First-principles data

Sc3IrO6 (R-3) | DFT-r2SCAN | √⟨u_c²⟩ of Sc at 298 K: 0.068 Å | square root of the mean-square displacement (MSD) of Sc along an axis normal to c at 298 K: 0.065 Å | √⟨u_c²⟩ of Ir at 298 K: 0.057 Å | square root of the mean-square displacement (MSD) of Ir along an axis normal to c at 298 K: 0.054 Å | √⟨u_c²⟩ of O at 298 K: 0.078 Å | square root of the mean-square displacement (MSD) of O along an axis normal to c at 298 K: 0.073 Å
Na2LiCrCl6 (R3) | r²SCAN+U | abs(C_Q) for Cr: 0.250 MHz | highest pure quadrupole resonance frequency of chromium: 0.125 MHz
Cu₂ZnF₆ (Pnnm) | DFT-r2SCAN | band gap pressure coefficient: -47.7 meV/GPa | calculated dE_g/d ln V: 2.48 eV | calculated rate of change of the minimum vertical gap with the natural logarithm of volume: 2.82 eV | fractional change in magnetic moment per fractional change in volume: 0.00 | bulk modulus under hydrostatic loading: 51.9 GPa
CdZnSi₂SbP₃ (P1), under an applied pressure of 8 GPa | DFT (LDA) | calculated band gap E_g: 0.80 eV
LiZnI₃ (P1̄) | r²SCAN+rVV10 | calculated minimum direct band gap: 3.64 eV | calculated band gap with SOC: 3.20 eV
CmSbBr₆ (C2) | r²SCAN+rVV10 | distance to the convex hull: 36 meV per atom | cohesive energy: 3.30 eV atom⁻¹ | crystal density: 5.05 g/cm^3 | net magnetisation: 7 μB per formula unit | ΔE_f with SOC: -1.307 eV atom⁻¹
Zr₆PdTe₂ (P6̄2m) | DFT-r2SCAN | DOS at E_F with SOC: 0.50 per eV per atom
DyNiGe (Pnma) | DFT-r2SCAN | interband part of Im ε(ω) at a photon energy of 3 eV: 12 | interband part of Im ε(ω) at a photon energy of 5 eV: 9.2